Simulation summary

Calculations on Cd5S2Se2Te (I-4m2) with PBE+D3(BJ) yield a cell volume V of 570.0 Å³ and a number of atoms in the cell of 20.
With SevenNet-0 (machine-learned potential), we obtain for TiMo (#65) a unit cell volume of 64.22 Å³, a number of formula units Z of 2 and a volume per atom of 16.05 Å³.
With MACE-MPA-0 (machine-learned potential), we obtain for BeNi3Al2 (#65) a cell volume (12 atoms) of 133.0 Å³ and a volume per atom of 11.08 Å³.
Calculations on Rb2Mg2AsBi (P4mm) with PET-OMat-S (machine-learned potential) yield a unit-cell volume (Z = 1) of 200.1 Å³.
With r2SCAN+rVV10, we obtain for bcc antimony a volume of the conventional unit cell (2 atoms) of 53.02 Å³ and a volume per atom of 26.51 Å³.
With HSE06 hybrid DFT, we obtain for LaAgTe2 (P212121) a unit cell volume (16 atoms) of 530.9 Å³.
With DFT (PBE), we obtain for In3AlAs4 (#160) a unit cell volume (hexagonal axes) of 676.9 Å³ and a number of atoms in the cell of 24.
Calculations on chromium(III) fluoride (CrF3) (#167) with r2SCAN+U yield a unit cell volume (hexagonal axes) of 278.6 Å³ and a number of formula units Z of 6.
With r2SCAN+rVV10, we obtain for BaC2O2N4·3H2O (#62) a cell volume V of 780.5 Å³ and a number of atoms in the cell of 72.
With PBE+U, we obtain for BaSr2Co2O6 (#139) a unit cell volume (22 atoms) of 323.8 Å³ and a volume per atom of 14.72 Å³.
With r2SCAN meta-GGA, we obtain for BaAuZn2Ge (#107) a unit cell volume of 220.4 Å³ and a number of atoms in the cell of 10.
With DFT (PBEsol), we obtain for Ga4SbAs3 (#38) a unit cell volume of 412.1 Å³ and a number of atoms in the cell of 16.
With r2SCAN+D3(BJ)-ATM, we obtain for Pt2Cu (#194) a volume of the unit cell of 84.82 Å³ and a number of atoms in the cell of 6.
With r2SCAN+rVV10, we obtain for C18H18Cl2N2O2 (#2) a volume of the unit cell (Z = 1) of 402.4 Å³ and a volume per atom of 9.580 Å³.
Calculations on InPd4BiSb2 (#44) with PET-MAD-S 1.6 (machine-learned potential) yield a conventional cell volume (Z = 2) of 336.5 Å³ and a volume per atom of 21.03 Å³.
Calculations on TiWO4 (#14) with r2SCAN meta-GGA yield a unit cell volume of 131.0 Å³ and a number of formula units Z of 2.
With PET-OMat-S (machine-learned potential), we obtain for Zr2Te (#194) a unit cell volume (Z = 2) of 146.8 Å³.
With PET-OMat-S (machine-learned potential), we obtain for InGaSb2 (#8) a unit cell volume of 211.1 Å³, a number of atoms in the cell of 8 and a volume per atom of 26.38 Å³.
With r2SCAN meta-GGA, we obtain for NaFe6P4 (P-6m2) a unit cell volume of 136.6 Å³, a number of atoms in the cell of 11 and a volume per atom of 12.42 Å³.
Calculations on potassium iodate (KIO3) (#7) with r2SCAN meta-GGA yield a conventional cell volume (Z = 4) of 355.0 Å³.
Calculations on Cs4SSe (R-3m) with DFT (PBEsol) yield a volume of the unit cell (hexagonal axes) of 808.8 Å³ and a number of formula units Z of 3.
Calculations on Ba4Au3Ge20 (Pm-3n) with r2SCAN meta-GGA yield a unit cell volume (54 atoms) of 1275 Å³.
Calculations on La2Cu2In (#127) with r2SCAN meta-GGA yield a unit cell volume of 242.8 Å³ and a number of formula units Z of 2.
With SCAN, we obtain for CdHgZr2S6 (R32) a unit cell volume (hexagonal axes) of 676.3 Å³ and a number of formula units Z of 3.